Simulation summary

CrMnFeAl (R3m, #160) / DFT (r2SCAN) (remark: metallic, and in good metals electrons carry most of the heat) / bulk modulus divided by modulus of rigidity: 1.71 / longitudinal sound velocity: 5.49 km s⁻¹ / shear-wave speed c_s: 3.15 km s⁻¹ / Debye-averaged speed of sound: 3.50 km s⁻¹ / T_Debye: 444 K / minimum lattice thermal conductivity κ_min: 1.2 W/m·K
RbCO3 (C2/c, #15) / DFT (r2SCAN) / bulk modulus divided by modulus of rigidity: 3.08 / longitudinal sound velocity: 3.53 km s⁻¹ / shear-wave speed c_s: 1.68 km s⁻¹ / Debye-averaged speed of sound: 1.89 km s⁻¹ / T_Debye: 226 K / minimum lattice thermal conductivity κ_min: 0.62 W/m·K
cubic perovskite RbSrCl3 / r2SCAN+rVV10 / bulk modulus divided by modulus of rigidity: 2.19 / longitudinal sound velocity: 3.85 km s⁻¹ / shear-wave speed c_s: 2.05 km s⁻¹ / Debye-averaged speed of sound: 2.29 km s⁻¹ / T_Debye: 208 K / minimum lattice thermal conductivity κ_min: 0.41 W/m·K
Ca2ZnSnF8 (P2/m, #10) / DFT (r2SCAN) / bulk modulus divided by modulus of rigidity: 3.66 / longitudinal sound velocity: 5.15 km s⁻¹ / shear-wave speed c_s: 2.30 km s⁻¹ / Debye-averaged speed of sound: 2.60 km s⁻¹ / T_Debye: 325 K / minimum lattice thermal conductivity κ_min: 0.96 W/m·K
CoIr3 (C2/m) / DFT (r2SCAN) (remark: metallic, and in good metals electrons carry most of the heat) / bulk modulus divided by modulus of rigidity: 1.61 / longitudinal sound velocity: 5.48 km s⁻¹ / shear-wave speed c_s: 3.19 km s⁻¹ / Debye-averaged speed of sound: 3.54 km s⁻¹ / T_Debye: 443 K / minimum lattice thermal conductivity κ_min: 1.2 W/m·K
Fe2OF2 (C2/c, #15) / r2SCAN+U / bulk modulus divided by modulus of rigidity: 4.34 / longitudinal sound velocity: 5.62 km s⁻¹ / shear-wave speed c_s: 2.36 km s⁻¹ / Debye-averaged speed of sound: 2.67 km s⁻¹ / T_Debye: 349 K / minimum lattice thermal conductivity κ_min: 1.1 W/m·K
Zr2Co2In (Cmmm, #65) / DFT (r2SCAN) (remark: metallic, and in good metals electrons carry most of the heat) / bulk modulus divided by modulus of rigidity: 2.06 / longitudinal sound velocity: 4.93 km s⁻¹ / shear-wave speed c_s: 2.68 km s⁻¹ / Debye-averaged speed of sound: 2.99 km s⁻¹ / T_Debye: 341 K / minimum lattice thermal conductivity κ_min: 0.84 W/m·K
Y2Pd6Sb3 (P-62m, #189) / DFT (r2SCAN) (remark: metallic, and in good metals electrons carry most of the heat) / bulk modulus divided by modulus of rigidity: 4.31 / longitudinal sound velocity: 3.98 km s⁻¹ / shear-wave speed c_s: 1.68 km s⁻¹ / Debye-averaged speed of sound: 1.90 km s⁻¹ / T_Debye: 206 K / minimum lattice thermal conductivity κ_min: 0.54 W/m·K
Sr2Mg3In4Al (P-4m2, #115) / DFT (r2SCAN) (remark: metallic, and in good metals electrons carry most of the heat) / bulk modulus divided by modulus of rigidity: 1.80 / longitudinal sound velocity: 3.97 km s⁻¹ / shear-wave speed c_s: 2.24 km s⁻¹ / Debye-averaged speed of sound: 2.50 km s⁻¹ / T_Debye: 248 K / minimum lattice thermal conductivity κ_min: 0.52 W/m·K
Pd9Au2Bi (P4/mmm, #123) / DFT (r2SCAN) (remark: metallic, and in good metals electrons carry most of the heat) / bulk modulus divided by modulus of rigidity: 4.08 / longitudinal sound velocity: 4.03 km s⁻¹ / shear-wave speed c_s: 1.73 km s⁻¹ / Debye-averaged speed of sound: 1.96 km s⁻¹ / T_Debye: 231 K / minimum lattice thermal conductivity κ_min: 0.66 W/m·K
LaPtAl (Pnma, #62) / DFT (r2SCAN) (remark: metallic, and in good metals electrons carry most of the heat) / bulk modulus divided by modulus of rigidity: 3.27 / longitudinal sound velocity: 3.87 km s⁻¹ / shear-wave speed c_s: 1.80 km s⁻¹ / Debye-averaged speed of sound: 2.03 km s⁻¹ / T_Debye: 216 K / minimum lattice thermal conductivity κ_min: 0.53 W/m·K
C4H12ORe (C2/c, #15) / r2SCAN+rVV10 / bulk modulus divided by modulus of rigidity: 1.46 / longitudinal sound velocity: 2.80 km s⁻¹ / shear-wave speed c_s: 1.68 km s⁻¹ / Debye-averaged speed of sound: 1.85 km s⁻¹ / T_Debye: 270 K / minimum lattice thermal conductivity κ_min: 0.82 W/m·K